Simulation summary

monoclinic Sb2O5C in #8 / r2SCAN and r2SCAN+rVV10 / static dielectric constant: 12.8